Calculated properties

NaBaP (P4/nmm) was studied in DFT (r2SCAN), where its unit cell volume equals 170.7 Å³, its number of atoms in the cell equals 6 and its volume per atom equals 28.45 Å³.

Within DFT (r2SCAN), TiB3 (R-3m) is found to have a unit cell volume (hexagonal axes) of 204.2 Å³ and a number of formula units Z of 6.